crystal & space group & method & result \\
\hline
Sb$_2$Se$_2$S & R-3m & r²SCAN+rVV10 & total spin moment per formula unit 0.00 μB \\
CaSnS2 & R-3m & r²SCAN+rVV10 & total magnetic moment 0.00 μB per formula unit \\